Computed values

r2SCAN predicts that stannite SnHgCu2Se4 (space group I-42m) has an energy above hull of 0.0 meV/atom, a cohesive energy of 3.04 eV/atom, a states at Fermi level of 0.008 per eV per atom, an unenhanced Sommerfeld coefficient of 0.16 mJ/(mol K²), a density of 6.41 g/cm³ and a formation energy with spin-orbit coupling of -0.335 eV/atom. Measurements on it find a density of 6.45 g/cm³ (tetragonal, experimental density).
r2SCAN gives MgYLa3 (space group C2/m) an energy above hull of 46 meV/atom, a cohesive energy of 3.54 eV/atom, a states at Fermi level of 1.09 per eV per atom, an unenhanced Sommerfeld coefficient of 12.80 mJ/(mol K²) and a density of 5.10 g/cm³.
r2SCAN+rVV10 gives TlRbBr2Cl (space group I4/mcm) an energy above hull of 67 meV/atom, a cohesive energy of 2.80 eV/atom, a states at Fermi level of 0.21 per eV per atom, an unenhanced Sommerfeld coefficient of 2.55 mJ/(mol K²), a density of 4.62 g/cm³ and a formation energy with spin-orbit coupling of -1.286 eV/atom.
r2SCAN predicts that Pd6TaMg (space group P4/mmm) has an energy above hull of 0.0 meV/atom, a cohesive energy of 4.84 eV/atom, a states at Fermi level of 0.30 per eV per atom, an unenhanced Sommerfeld coefficient of 5.68 mJ/(mol K²), a density of 11.56 g/cm³ and a formation energy with spin-orbit coupling of -0.555 eV/atom.
r2SCAN predicts that RhTiSi (space group Pnma) has a lowest optical phonon at the zone centre (negative if imaginary) of 115.7 cm⁻¹, a mean linear thermal expansion coefficient at 300 K of 7.715 10⁻⁶/K, a mean Grüneisen parameter at 300 K of 1.785, a heat capacity at constant pressure at 300 K of 68.58 J/(mol K) and an entropy at 298.15 K of 77.55 J/(mol K).
r2SCAN gives Mo3V2Nb4 (space group P-3m1) an energy above hull of 56 meV/atom, a cohesive energy of 5.83 eV/atom, a states at Fermi level of 0.90 per eV per atom, an unenhanced Sommerfeld coefficient of 19.08 mJ/(mol K²) and a density of 8.67 g/cm³.
r2SCAN gives Li6Mg3Tl (space group P21/m) an energy above hull of 27 meV/atom, a cohesive energy of 1.78 eV/atom, a states at Fermi level of 0.35 per eV per atom, an unenhanced Sommerfeld coefficient of 8.1 mJ/(mol K²), a density of 2.68 g/cm³ and a formation energy with spin-orbit coupling of -0.125 eV/atom.
r2SCAN+rVV10 gives amorphous Sn73Zn27 oxide (remark: a learned potential made the glass) a vibrational entropy at 300 K of 2.45 k_B per atom and a zero-point energy of 66.6 meV/atom.
r2SCAN gives BaIrOsO6 (space group Imma) an energy above hull of 69 meV/atom, a cohesive energy of 5.34 eV/atom, a states at Fermi level of 0.29 per eV per atom, an unenhanced Sommerfeld coefficient of 6.12 mJ/(mol K²), a density of 8.20 g/cm³ and a formation energy with spin-orbit coupling of -1.540 eV/atom.
PBEsol+DMFT predicts that PtNiMo2Ti8 (space group I4/mmm) ((100)-plane biaxial strain: -1.5%) has an electronic heat capacity coefficient γ of 40.22 mJ/(mol K²).
r2SCAN predicts that NbAlO4 (space group C2/m) has an isochoric heat capacity (50 K) of 8.4 J/(mol K), an isochoric heat capacity (100 K) of 33.0 J/(mol K), an isochoric heat capacity (200 K) of 78.6 J/(mol K), an isochoric heat capacity (298 K) of 105.0 J/(mol K), an isochoric heat capacity (600 K) of 134.4 J/(mol K) and an isochoric heat capacity (1000 K) of 144.0 J/(mol K).
PET-MAD, harmonic, on a structure that the potential relaxed and DFT didn't gives Ag2W5Mg3 (space group P4/nmm) a ratio of the lowest phonon gap's upper edge to its lower (1 if there is no gap) by a learned potential of 1, a zero-point energy by a learned potential of 29.0 meV per atom and a vibrational entropy at 298 K by a learned potential of 349 J/(mol K).
r2SCAN gives AlInP2 (space group P-4m2) an isochoric heat capacity (50 K) of 19.6 J/(mol K), an isochoric heat capacity (100 K) of 42.8 J/(mol K), an isochoric heat capacity (200 K) of 73.6 J/(mol K), an isochoric heat capacity (298 K) of 86.0 J/(mol K), an isochoric heat capacity (600 K) of 96.0 J/(mol K) and an isochoric heat capacity (1000 K) of 98.4 J/(mol K).
r2SCAN gives GaMnRu2 (space group P4/mmm) an energy above hull of 57 meV/atom, a cohesive energy of 4.95 eV/atom, a states at Fermi level of 0.50 per eV per atom, an unenhanced Sommerfeld coefficient of 4.68 mJ/(mol K²) and a density of 10.18 g/cm³.
r2SCAN gives Pd4Ni (space group R-3m) an energy above hull of 7 meV/atom, a cohesive energy of 4.22 eV/atom, a states at Fermi level of 0.79 per eV per atom, an unenhanced Sommerfeld coefficient of 9.30 mJ/(mol K²) and a density of 11.28 g/cm³.
r2SCAN gives AgScS2 (space group P-421m) an entropy at 298.15 K of 132.92 J/(mol K).
r2SCAN predicts that Bi2NiTi8 (space group C2/m) has an energy above hull of 80 meV/atom, a cohesive energy of 4.38 eV/atom, a states at Fermi level of 0.79 per eV per atom, an unenhanced Sommerfeld coefficient of 20.5 mJ/(mol K²), a density of 7.33 g/cm³ and a formation energy with spin-orbit coupling of -0.114 eV/atom.
r2SCAN gives dolomite-type BaTiB2O6 an isochoric heat capacity (50 K) of 33 J/(mol K), an isochoric heat capacity (100 K) of 72 J/(mol K), an isochoric heat capacity (200 K) of 127 J/(mol K), an isochoric heat capacity (298 K) of 161 J/(mol K), an isochoric heat capacity (600 K) of 212 J/(mol K) and an isochoric heat capacity (1000 K) of 234 J/(mol K).
PBEsol+DMFT predicts that Ir3Co3Cr2 (space group Fmmm) has an electronic heat capacity coefficient γ of 55.440 mJ/(mol K²).
r2SCAN+U predicts that VBaOF4 (space group Fdd2) has a vibrational entropy (50 K) of 19.6 J/(mol K), a vibrational entropy (100 K) of 58.8 J/(mol K), a vibrational entropy (200 K) of 128.8 J/(mol K), a vibrational entropy (298 K) of 183.4 J/(mol K), a vibrational entropy (600 K) of 292.6 J/(mol K) and a vibrational entropy (1000 K) of 378.7 J/(mol K).
r2SCAN gives RhNi3Y4 (space group Pmm2) an energy above hull of 9 meV/atom, a cohesive energy of 4.97 eV/atom, a states at Fermi level of 0.70 per eV per atom, an unenhanced Sommerfeld coefficient of 13.20 mJ/(mol K²) and a density of 6.45 g/cm³.
r2SCAN, harmonic, at constant volume predicts that Cs2Te2 (space group Pbam) has a harmonic heat capacity at 298 K by r2SCAN of 98.8 J/(mol K).
r2SCAN gives Y4Pt3Ag (space group Pm) an energy above hull of 0.0 meV/atom, a cohesive energy of 5.65 eV/atom, a states at Fermi level of 0.60 per eV per atom, an unenhanced Sommerfeld coefficient of 11.36 mJ/(mol K²), a density of 9.63 g/cm³ and a formation energy with spin-orbit coupling of -1.084 eV/atom.
r2SCAN predicts that Fe2Co5AlB2 (space group P4/mbm) has an energy above hull of 83 meV/atom, a cohesive energy of 5.13 eV/atom, a states at Fermi level of 0.29 per eV per atom, an unenhanced Sommerfeld coefficient of 6.9 mJ/(mol K²) and a density of 7.55 g/cm³.
r2SCAN gives Ag2Ir2La5 (space group Cmce) an energy above hull of 45 meV/atom, a cohesive energy of 4.93 eV/atom, a states at Fermi level of 1.05 per eV per atom, an unenhanced Sommerfeld coefficient of 22.23 mJ/(mol K²), a density of 8.55 g/cm³ and a formation energy with spin-orbit coupling of -0.512 eV/atom.
PBEsol+DMFT gives PdSrBaO2Se (space group I4/mmm) an electronic heat capacity coefficient γ of 5.412 mJ/(mol K²).
r2SCAN predicts that In3Ti9C2 (space group P-3m1) has an energy above hull of 19 meV/atom, a cohesive energy of 5.11 eV/atom, a states at Fermi level of 0.69 per eV per atom, an unenhanced Sommerfeld coefficient of 22.8 mJ/(mol K²) and a density of 5.89 g/cm³.
r2SCAN gives GaIn2Mg8 (space group C2/m) an energy above hull of 49 meV/atom, a cohesive energy of 2.01 eV/atom, a states at Fermi level of 0.36 per eV per atom, an unenhanced Sommerfeld coefficient of 9.3 mJ/(mol K²) and a density of 3.43 g/cm³.
r2SCAN predicts that Sc2CoP (space group Amm2) has an energy above hull of 36 meV/atom, a cohesive energy of 5.00 eV/atom, a states at Fermi level of 0.44 per eV per atom, an unenhanced Sommerfeld coefficient of 4.16 mJ/(mol K²) and a density of 4.46 g/cm³.
r2SCAN predicts that Ag3YF7 (space group Cm) has an energy above hull of 70 meV/atom, a cohesive energy of 4.07 eV/atom, a states at Fermi level of 0.46 per eV per atom, an unenhanced Sommerfeld coefficient of 11.9 mJ/(mol K²) and a density of 5.45 g/cm³.
r2SCAN+rVV10 gives a-Si30.8N43.4H25.8 (at.%, density 2.3 g/cm³) (remark: a learned potential made the glass) a vibrational entropy at 300 K of 1.156 k_B per atom and a zero-point energy of 153 meV/atom.
r2SCAN gives Sr4PdAg2 (space group C2/m) an energy above hull of 36 meV/atom, a cohesive energy of 2.76 eV/atom, a states at Fermi level of 0.42 per eV per atom, an unenhanced Sommerfeld coefficient of 7.00 mJ/(mol K²) and a density of 4.57 g/cm³.